Simulation summary

When cubic Pt7Te (space group Fm-3m, No. 225) is calculated with DFT-PBEsol, the lowest Γ-point phonon frequency excluding acoustic modes (imaginary reported as negative) is 27.07 cm^-1, the total EPC strength λ is 1.185 and the electron mean free path at 300 K is 1.509 nm.
When cubic LiTiRhPb (space group F-43m, No. 216) is calculated with PET-OMat-S (machine-learned potential), the lowest Γ-point phonon frequency excluding acoustic modes (imaginary reported as negative) is 157.5 cm^-1.
When orthorhombic WSi3C4 (space group Amm2, No. 38) ((001) in-plane biaxial strain of -4.5%, no out-of-plane cell relaxation) is calculated with MACE-MPA-0 (machine-learned potential), the lowest Γ-point phonon frequency excluding acoustic modes (imaginary reported as negative) is 135.0 cm^-1.
We ran DFT-HSE06 on tetragonal BaSr2AlO (space group P4/mmm, No. 123) and found that its lowest Γ-point phonon frequency excluding acoustic modes (imaginary reported as negative) is 67.99 cm^-1.
When trigonal Sc2CH2 (space group P-3m1, No. 164) is calculated with DFT-PBEsol, the lowest Γ-point phonon frequency excluding acoustic modes (imaginary reported as negative) is 220.8 cm^-1.
When trigonal NbWTiC3 (space group P3m1, No. 156) (lattice parameters set to NbWSiC3 values) is calculated with DFT-PBEsol, the lowest Γ-point phonon frequency excluding acoustic modes (imaginary reported as negative) is 48.58 cm^-1.
When tetragonal Ti3RuPd4 (space group P4/mmm, No. 123) is calculated with DFT-PBEsol, the lowest Γ-point phonon frequency excluding acoustic modes (imaginary reported as negative) is 70.88 cm^-1.
When MgCd2O3 (space group P-3m1) (-1.5% biaxial strain in the (0001) plane) is calculated with DFT-r2SCAN, the lowest Γ-point phonon frequency excluding acoustic modes (imaginary reported as negative) is 99.09 cm^-1, the orientation-averaged phonon thermal conductivity at 300 K is 7.486 W/m·K, the lattice thermal conductivity perpendicular to the c axis at 300 K is 7.767 W/m·K, the c-axis κ_lat at 300 K is 6.925 W/m·K and the isotopically pure lattice thermal conductivity κ_pure at 300 K, averaged over x, y and z is 7.647 W/m·K.
We ran DFT-HSE06 on triclinic AgGaCl3Br (space group P1, No. 1) (under uniaxial strain of +1% in the [100] direction) and found that its lowest Γ-point phonon frequency excluding acoustic modes (imaginary reported as negative) is 24.27 cm^-1.
When infinite-layer SrCuO2 (space group P4/mmm) is calculated with PET-OMAD-S (machine-learned potential), the lowest Γ-point phonon frequency excluding acoustic modes (imaginary reported as negative) is 142.3 cm^-1.
We ran DFT-r2SCAN on tetragonal MgCdSi2P4 (space group I-4, No. 82) and found that its lowest Γ-point phonon frequency excluding acoustic modes (imaginary reported as negative) is 92.04 cm^-1, its ε_∞ (isotropic average) is 8.646 and its direction-averaged n(0) is 2.940.
We ran DFT (LDA) on cubic LiTiRuSb (space group F-43m, No. 216) and found that its lowest Γ-point phonon frequency excluding acoustic modes (imaginary reported as negative) is 201.7 cm^-1.